## rhombohedral Sr$_{4}$ZrO$_{6}$ (R$\bar{3}$c)
r2SCAN+U, at the ground state's structure results
estimated energy separation from the Ce³⁺ 5d state to the conduction band minimum: 0.84 eV

## delafossite AgAlO2 (R-3m)
HSE06 results
calculated E$_{g}$ (direct): 4.15 eV

## GdNi4Au (F-43m)
r2SCAN results
magnetic moment: 0.93 μB per atom

## S_Ge or S_Si at the Si$_{0.75}$Ge$_{0.25}$/Si(001) interface, areal density 1.69 × 10¹⁴ cm⁻²
HSE06 results
remark: the alloy is an ordered stand-in
interfacial segregation energy (Si bulk reference): -0.07 eV
ΔE$_{seg}$ (Si$_{0.75}$Ge$_{0.25}$ bulk → interface): 0.01 eV
dopant energy difference (Si$_{0.75}$Ge$_{0.25}$ interior minus Si interior): -0.08 eV

## monoclinic YRhZn$_{3}$ (P2$_{1}$/m)
r2SCAN results
density of states at the Fermi energy: 0.43 per eV per atom

## orthorhombic Sr$_{2}$ZrSe$_{4}$ (Pbam)
r2SCAN+rVV10 results
mean Bader charge on strontium atoms: 1.50 e
mean Bader charge on zirconium atoms: 2.11 e
mean Bader charge on selenium atoms: -1.28 e

## CuFe(PO4)2 (P1)
r2SCAN+U results
resistivity–mean free path product along the worst axis: 847 ×10⁻¹⁶ Ω m²
spin polarization of the current: 100 %

## tetragonal Y$_{5}$Ga$_{2}$Te (I4/mcm)
r2SCAN results
resistivity–mean free path product along the worst axis: 41.6 ×10⁻¹⁶ Ω m²
spin polarization of the current: 44 %